Computed values

Within PBEsol, AlB2N3 (space group P6_3mc, hexagonal) (biaxial ε_∥ = -1%, (0001) plane) is found to have a lowest optical phonon at the zone centre (negative if imaginary) of 117.5 cm⁻¹, a mean lattice thermal conductivity at 300 K of 133.5 W/(m K), a lattice thermal conductivity across the c axis at 300 K of 160.5 W/(m K), a lattice thermal conductivity along the c axis at 300 K of 79.35 W/(m K) and a mean lattice thermal conductivity at 300 K with a single isotope of each element of 143.6 W/(m K). Within PBEsol, RbKSc2P2O (space group I4mm, tetragonal) is found to have a volume of 22.3 Å³/atom. Within r2SCAN+rVV10 with HSE06 band edges, a vacancy on the P sublattice in C2H10N2O6P2Zn2 (space group P2_1/c, monoclinic) (equilibrated with the crystal's decomposition phases) is found to have a formation energy with Fermi level at valence band top (charge +3) of 7.15 eV, a formation energy with Fermi level at valence band top (charge +2) of 6.26 eV, a formation energy with Fermi level at valence band top (charge +1) of 6.97 eV, a formation energy with Fermi level at valence band top (charge 0) of 8.01 eV, a formation energy with Fermi level at valence band top (charge -1) of 10.82 eV and a formation energy with Fermi level at valence band top (charge -2) of 14.61 eV. Within HSE06, spinel Co3Se4 (space group Fd-3m) is found to have a calculated band gap of 1.19 eV. BiAlO4 (space group Cmmm, orthorhombic) was studied in r²SCAN, where its electrons per atom (filled shells, Bi 6s) equals 1.0, its band centre from the valence band top (filled shells, Bi 6s) equals -9.49 eV, its electrons per atom (filled shells, Bi 6p) equals 1.1, its band centre from the valence band top (filled shells, Bi 6p) equals -4.69 eV, its electrons per atom (filled shells, Al 3p) equals 0.7 and its band centre from the valence band top (filled shells, Al 3p) equals -3.83 eV. Within r2SCAN with spin–orbit coupling, electrons in the conduction band of Rb2SiF6 (space group Fm-3m, cubic) is found to have a Seebeck coefficient at 300 K (doping 1e+18 per cm³) of -414 μV/K, a Seebeck coefficient at 300 K (doping 1e+19 per cm³) of -222 μV/K and a Seebeck coefficient at 300 K (doping 1e+20 per cm³) of -73 μV/K. Rb2TaSI5 (space group I4mm) was studied in rev-vdW-DF2 (remark: without LO-TO splitting), where its highest zone-center phonon equals 468 cm-1. TiNi5Sb (space group P4/mmm) was studied in r²SCAN, where its interband ε2 (3 eV) equals 16 and its interband ε2 (5 eV) equals 7.9.